monoclinic NpAc2Rb3Se6 (C2/m, no. 12) by r2SCAN+rVV10 → computed lowest direct bandgap 1.42 eV, bandgap calculated with spin–orbit coupling (SOC) 1.09 eV
NaSrVO4 (P21/c) by hybrid DFT (HSE06) → computed lowest direct bandgap 5.44 eV, bandgap calculated with spin–orbit coupling (SOC) 5.44 eV
trigonal PuNiAcO6 (P312, no. 149) by hybrid DFT (HSE06) → computed lowest direct bandgap 2.69 eV
Ca5PoSe4 (I4/m) by hybrid DFT (HSE06) → computed lowest direct bandgap 3.15 eV, bandgap calculated with spin–orbit coupling (SOC) 2.26 eV, computed min. direct gap (incl. SOC) 2.67 eV
triclinic CdS2H2 (P-1, no. 2) by hybrid DFT (HSE06) → computed lowest direct bandgap 3.47 eV, bandgap calculated with spin–orbit coupling (SOC) 3.47 eV
triclinic CrFe2Se4 (P-1, no. 2) by DFT (r2SCAN) → computed lowest direct bandgap 0.06 eV
GeS2 (Fd-3m) by hybrid DFT (HSE06) → computed lowest direct bandgap 1.40 eV
triclinic TiRbO3 (P-1, no. 2) by hybrid DFT (HSE06) → computed lowest direct bandgap 4.67 eV, bandgap calculated with spin–orbit coupling (SOC) 4.65 eV
orthorhombic La2BaO4 (Cmcm, no. 63) by hybrid DFT (HSE06) → computed lowest direct bandgap 4.06 eV, bandgap calculated with spin–orbit coupling (SOC) 4.00 eV
orthorhombic GaZn2AgS4 (Pmn21, no. 31) by DFT (r2SCAN) → computed lowest direct bandgap 2.18 eV
orthorhombic SiSe (Cmc21, no. 36) by HSE06+D3 → computed lowest direct bandgap 1.38 eV, bandgap calculated with spin–orbit coupling (SOC) 1.24 eV, density ρ 3.84 g/cm³, energy relative to competing phases 46 meV per atom
monoclinic Bi4PaPrSr2 (P2/m, no. 10) by r2SCAN+rVV10 (remark: 4f levels left out) → computed lowest direct bandgap 0.38 eV
rhombohedral RuRb4F6 (R-3c, no. 167) by hybrid DFT (HSE06) → computed lowest direct bandgap 3.54 eV
trigonal CaZnS2O8 (P-3, no. 147) by hybrid DFT (HSE06) → computed lowest direct bandgap 7.56 eV, bandgap calculated with spin–orbit coupling (SOC) 7.26 eV
monoclinic PbBaGeS4 (P21/m, no. 11) by hybrid DFT (HSE06) → computed lowest direct bandgap 3.21 eV, bandgap calculated with spin–orbit coupling (SOC) 2.96 eV, computed min. direct gap (incl. SOC) 3.01 eV
rhombohedral TiMgF6 (R-3, no. 148) by hybrid DFT (HSE06) → computed lowest direct bandgap 7.19 eV
Rh2Te2BrCl (Cm) by hybrid DFT (HSE06) → computed lowest direct bandgap 1.53 eV, bandgap calculated with spin–orbit coupling (SOC) 1.45 eV, computed min. direct gap (incl. SOC) 1.49 eV
BaPuO4(OH)·H2O (P-1) by DFT (r2SCAN) → computed lowest direct bandgap 2.19 eV, bandgap calculated with spin–orbit coupling (SOC) 1.66 eV
tetragonal CoZn3Se4 (P-4m2, no. 115) by hybrid DFT (HSE06) → computed lowest direct bandgap 2.95 eV, bandgap calculated with spin–orbit coupling (SOC) 2.94 eV
monoclinic Pb3RbCl7 (C2/m, no. 12) by hybrid DFT (HSE06) → computed lowest direct bandgap 4.29 eV, bandgap calculated with spin–orbit coupling (SOC) 3.54 eV, computed min. direct gap (incl. SOC) 3.68 eV
monoclinic OsKOF4 (C2/m, no. 12) by hybrid DFT (HSE06) → computed lowest direct bandgap 2.57 eV
KVBr4 (P-1) by hybrid DFT (HSE06) → computed lowest direct bandgap 2.46 eV
monoclinic FeNa3S3 (P21/c, no. 14) by hybrid DFT (HSE06) → computed lowest direct bandgap 2.85 eV
K3TlS3 (C2/m) by hybrid DFT (HSE06) → computed lowest direct bandgap 2.87 eV, bandgap calculated with spin–orbit coupling (SOC) 2.86 eV, computed min. direct gap (incl. SOC) 2.86 eV
HfHSeI (R3m) by hybrid DFT (HSE06) → computed lowest direct bandgap 2.95 eV, bandgap calculated with spin–orbit coupling (SOC) 2.33 eV, computed min. direct gap (incl. SOC) 2.76 eV
triclinic C26H22Ag2F14O4S2 (P-1, no. 2) by hybrid DFT (HSE06) → computed lowest direct bandgap 4.33 eV, bandgap calculated with spin–orbit coupling (SOC) 4.29 eV
monoclinic GeAsP (C2, no. 5) by hybrid DFT (HSE06) → computed lowest direct bandgap 2.38 eV, bandgap calculated with spin–orbit coupling (SOC) 2.11 eV
monoclinic Ti2ScNa3Se6 (C2/m, no. 12) by DFT (r2SCAN) → computed lowest direct bandgap 0.39 eV
Cs2KHTe (P4/mmm) by hybrid DFT (HSE06) → computed lowest direct bandgap 2.61 eV, bandgap calculated with spin–orbit coupling (SOC) 2.20 eV, computed min. direct gap (incl. SOC) 2.50 eV
tetragonal AlAg5Cl8 (I-4m2, no. 119) by hybrid DFT (HSE06) → computed lowest direct bandgap 3.22 eV, bandgap calculated with spin–orbit coupling (SOC) 3.16 eV
high-pressure clinoenstatite (MgSiO3) (C2/c) by hybrid DFT (HSE06) → computed lowest direct bandgap 6.78 eV; vs measured: MgSiO3 (enstatite, Pbca): band gap 8.8 eV (300 K, normal-incidence specular reflectance)
triclinic Ir2Cu2Ca5O12 (P1, no. 1) by DFT (r2SCAN) → computed lowest direct bandgap 0.49 eV